DFT results

## GaAl3S6 in No. 7
r2SCAN results
net moment per formula unit: 0.00 μB

## Na2MnF6 in No. 162
vdW-DF-C09 results
net moment per formula unit: 3.00 μB

## ScVO4 in No. 13
r2SCAN results
net moment per formula unit: 0.00 μB

## Au2HgAs2 in No. 12
r2SCAN+rVV10 results
net moment per formula unit: 0.00 μB

## CuGaCr4S8 in No. 216
PBEsol results
remark: other calculations of this phase find no net moment
net moment per formula unit: 11.86 μB

## ZnPt2O5 in C2/m
HSE06 results
net moment per formula unit: 0.00 μB

## Ca2LuTaO6 in Pc
r2SCAN results
net moment per formula unit: 0.00 μB

## AgV3S6 in No. 157
PBEsol results
remark: the magnetic order is undecided
net moment per formula unit: 0.00 μB

## Mg3CrAl9Si5 in P-62m
PBE results
remark: another spin order may be lower
net moment per formula unit: 0.59 μB

## Ti2CrN in No. 164
AM05 results
net moment per formula unit: 0.00 μB

## Nb4C3 in No. 15
r2SCAN+rVV10 results
net moment per formula unit: 0.00 μB

## C40 TiSi2
PBE results
net moment per formula unit: 0.00 μB

## SiBr2 in No. 62
optB86b-vdW results
net moment per formula unit: 0.00 μB

## SiPCl in No. 173
r2SCAN results
net moment per formula unit: 0.00 μB

## CoTaNbO6 in Cm
PBEsol results
remark: another spin order may be lower
net moment per formula unit: 3.00 μB

## Cs3CuZrS4 in No. 4
r2SCAN results
net moment per formula unit: 0.00 μB

## CsScSn2S6 in No. 162
PBE results
net moment per formula unit: 0.00 μB

## Rb2MnSnS4 in No. 121
TASK results
net moment per formula unit: 0.00 μB

## Yb2FeP2 in No. 36
r2SCAN results
net moment per formula unit: 0.00 μB

## BiRh3S6 in No. 163
r2SCAN results
net moment per formula unit: 0.00 μB

## WOBrCl in No. 12
r2SCAN+rVV10 results
net moment per formula unit: 0.00 μB

## FeIr3 in Pm-3m
r2SCAN results
net moment per formula unit: 0.00 μB

## KTiTaO5 in No. 62
HSEsol results
net moment per formula unit: 0.00 μB

## RbAgPS3 in No. 12
r2SCAN results
net moment per formula unit: 0.00 μB

## Sc3Pt4Ge4 in No. 71
r2SCAN results
net moment per formula unit: 0.00 μB

## ThRu3 in No. 51
r2SCAN results
net moment per formula unit: 0.00 μB

## MnRh4In3 in No. 123
r2SCAN results
net moment per formula unit: 4.7 μB

## BiInTe2 in No. 160
r2SCAN+rVV10 results
net moment per formula unit: 0.00 μB

## Ge3Te4 in No. 166
optB86b-vdW results
net moment per formula unit: 0.00 μB

## Ta3Fe in No. 123
PBEsol+SOC results
net moment per formula unit: 0.47 μB

## Li2SeBr6 in P-31m
r2SCAN+rVV10 results
net moment per formula unit: 0.00 μB

## CO2 in Cmce
r2SCAN+rVV10 results
net moment per formula unit: 0.00 μB